DFT results

Formula  Space group  Functional  Calculated minimum direct band gap [eV]
K2CdSnS4  I-42m  r2SCAN  2.738